{"compound": "BaHf(BO3)2", "space_group": "#148", "method": "r2SCAN", "calculated density [g/cm³]": 5.53, "energy above the lowest-energy combination of other phases [meV/atom]": -38, "cohesive energy (E_coh) [eV per atom]": 6.99}
{"compound": "NiCuBe3Zn", "space_group": "#160", "method": "r2SCAN", "calculated density [g/cm³]": 6.14, "energy above the lowest-energy combination of other phases [meV/atom]": 93, "cohesive energy (E_coh) [eV per atom]": 3.72, "DOS at the Fermi level [per eV per atom]": 0.32}
{"compound": "Li4Y3Mg2Si5", "space_group": "#71", "method": "PBE", "calculated density [g/cm³]": 3.08, "cohesive energy (E_coh) [eV per atom]": 3.62, "DOS at the Fermi level [per eV per atom]": 0.36}
{"compound": "La2Pt2In", "space_group": "#127", "method": "r2SCAN", "calculated density [g/cm³]": 10.49, "energy above the lowest-energy combination of other phases [meV/atom]": 10, "cohesive energy (E_coh) [eV per atom]": 5.49, "DOS at the Fermi level [per eV per atom]": 0.63}
{"compound": "LiGdSi", "space_group": "#189", "method": "r2SCAN", "calculated density [g/cm³]": 5.15, "energy above the lowest-energy combination of other phases [meV/atom]": -46, "cohesive energy (E_coh) [eV per atom]": 4.04, "DOS at the Fermi level [per eV per atom]": 0.06}
{"compound": "tellurium dioxide", "space_group": "#4", "method": "r²SCAN+rVV10", "calculated density [g/cm³]": 5.80, "energy above the lowest-energy combination of other phases [meV/atom]": 25, "cohesive energy (E_coh) [eV per atom]": 3.83, "measured": "TeO2 (P41212): cohesive energy = 3.57 eV per atom (heats of formation); TeO2 (paratellurite, P41212): density = 5.99 g/cm³ (298 K)"}
{"compound": "LaAlF6", "space_group": "#148", "method": "r²SCAN+rVV10", "calculated density [g/cm³]": 5.20, "energy above the lowest-energy combination of other phases [meV/atom]": 31, "cohesive energy (E_coh) [eV per atom]": 5.86}
{"compound": "CoAlCrS4", "space_group": "#74", "method": "r2SCAN", "calculated density [g/cm³]": 3.60, "energy above the lowest-energy combination of other phases [meV/atom]": 0, "cohesive energy (E_coh) [eV per atom]": 4.37}
{"compound": "LiCuAl2", "space_group": "#164", "method": "r2SCAN", "calculated density [g/cm³]": 3.60, "energy above the lowest-energy combination of other phases [meV/atom]": -1, "cohesive energy (E_coh) [eV per atom]": 3.41, "DOS at the Fermi level [per eV per atom]": 0.20}
{"compound": "Mn4Pd9O26", "space_group": "#12", "method": "r²SCAN+U", "calculated density [g/cm³]": 6.48, "energy above the lowest-energy combination of other phases [meV/atom]": 24}
{"compound": "RbMnO2", "space_group": "#62", "method": "r2SCAN", "calculated density [g/cm³]": 4.09, "cohesive energy (E_coh) [eV per atom]": 4.26, "DOS at the Fermi level [per eV per atom]": 0.08}
{"compound": "BeCr2F7", "space_group": "C2/c", "method": "r²SCAN+U", "calculated density [g/cm³]": 2.41, "energy above the lowest-energy combination of other phases [meV/atom]": 56}
{"compound": "Bi2GeTe4", "space_group": "#166", "method": "r2SCAN", "calculated density [g/cm³]": 7.05, "energy above the lowest-energy combination of other phases [meV/atom]": 36, "cohesive energy (E_coh) [eV per atom]": 2.69, "measured": "density = 7.512 g/cm³ (trigonal, calculated from X-ray cell)"}
{"compound": "GdNiZnGa3", "space_group": "#51", "method": "r²SCAN+rVV10", "calculated density [g/cm³]": 8.29, "energy above the lowest-energy combination of other phases [meV/atom]": 35, "cohesive energy (E_coh) [eV per atom]": 3.85, "DOS at the Fermi level [per eV per atom]": 0.21}
{"compound": "AgAl3S5", "space_group": "#1", "method": "r²SCAN+rVV10", "calculated density [g/cm³]": 3.04, "energy above the lowest-energy combination of other phases [meV/atom]": 28, "cohesive energy (E_coh) [eV per atom]": 4.38}
{"compound": "TaIrRh2", "space_group": "#123", "method": "PBEsol", "calculated density [g/cm³]": 16.72, "mean nearest-neighbour distance [Å]": 2.723, "unit-cell parameter a [Å]": 3.851, "lattice parameter c [Å]": 3.878, "mean Rh-site bond distance (CN = 12) [Å]": 2.729}
{"compound": "HgSO4", "space_group": "Pmn21", "method": "r2SCAN", "calculated density [g/cm³]": 6.39, "energy above the lowest-energy combination of other phases [meV/atom]": -65, "cohesive energy (E_coh) [eV per atom]": 3.60, "measured": "density = 6.5 g/cm³"}
{"compound": "Ta3V2Os3", "space_group": "#25", "method": "r2SCAN", "calculated density [g/cm³]": 16.33, "cohesive energy (E_coh) [eV per atom]": 7.51, "DOS at the Fermi level [per eV per atom]": 0.51}
{"compound": "Y2Mg2Ru", "space_group": "#139", "method": "r2SCAN", "calculated density [g/cm³]": 4.56, "energy above the lowest-energy combination of other phases [meV/atom]": -8, "cohesive energy (E_coh) [eV per atom]": 3.84, "DOS at the Fermi level [per eV per atom]": 0.47}
{"compound": "antiperovskite Fe3GaN", "space_group": "#221", "method": "PBE", "calculated density [g/cm³]": 7.68, "energy above the lowest-energy combination of other phases [meV/atom]": 15, "cohesive energy (E_coh) [eV per atom]": 4.69, "DOS at the Fermi level [per eV per atom]": 0.56}
{"compound": "Na3Mn2Co2P4", "space_group": "#107", "method": "r2SCAN", "calculated density [g/cm³]": 3.91, "energy above the lowest-energy combination of other phases [meV/atom]": 61, "cohesive energy (E_coh) [eV per atom]": 3.53, "DOS at the Fermi level [per eV per atom]": 0.31}
{"compound": "K2Ta2WO9", "space_group": "#156", "method": "r2SCAN", "calculated density [g/cm³]": 6.96, "energy above the lowest-energy combination of other phases [meV/atom]": 40}
{"compound": "SrCdHf2S6", "space_group": "P-31m", "method": "r²SCAN+rVV10", "calculated density [g/cm³]": 5.05, "energy above the lowest-energy combination of other phases [meV/atom]": 49, "cohesive energy (E_coh) [eV per atom]": 5.22}
{"compound": "Ta3Ni2C3", "space_group": "P4/nmm", "method": "r2SCAN", "calculated density [g/cm³]": 12.81, "cohesive energy (E_coh) [eV per atom]": 7.52, "DOS at the Fermi level [per eV per atom]": 0.37}
{"compound": "FeCuAl2", "space_group": "#225", "method": "r2SCAN", "calculated density [g/cm³]": 5.72, "cohesive energy (E_coh) [eV per atom]": 4.17, "DOS at the Fermi level [per eV per atom]": 0.32}
{"compound": "RbCaCl3", "space_group": "R-3", "method": "r²SCAN+rVV10", "calculated density [g/cm³]": 2.39, "energy above the lowest-energy combination of other phases [meV/atom]": 44, "cohesive energy (E_coh) [eV per atom]": 4.00}
{"compound": "CsAg", "space_group": "#225", "method": "r2SCAN", "calculated density [g/cm³]": 3.64, "cohesive energy (E_coh) [eV per atom]": 1.61}
{"compound": "Zr5CSb3", "space_group": "#193", "method": "r2SCAN", "calculated density [g/cm³]": 7.70, "cohesive energy (E_coh) [eV per atom]": 5.74, "DOS at the Fermi level [per eV per atom]": 0.69}
{"compound": "Rb2LiMoCl6", "space_group": "#146", "method": "r²SCAN+U+rVV10", "calculated density [g/cm³]": 3.15, "energy above the lowest-energy combination of other phases [meV/atom]": 25}
{"compound": "InSnO3F", "space_group": "#84", "method": "r2SCAN", "calculated density [g/cm³]": 5.20, "energy above the lowest-energy combination of other phases [meV/atom]": 187, "cohesive energy (E_coh) [eV per atom]": 4.41}
{"compound": "YAsO3", "space_group": "#2", "method": "r²SCAN+rVV10", "calculated density [g/cm³]": 4.76, "cohesive energy (E_coh) [eV per atom]": 5.86}
{"compound": "TlYS2", "space_group": "R-3m", "method": "PBEsol", "calculated density [g/cm³]": 5.925, "mean nearest-neighbour distance [Å]": 2.839, "unit-cell parameter a [Å]": 3.961, "lattice parameter c [Å]": 22.11, "mean Tl-site bond distance (CN = 6) [Å]": 3.173, "measured": "a = 4.04, c = 22.47 Å (alpha-NaFeO2 type)"}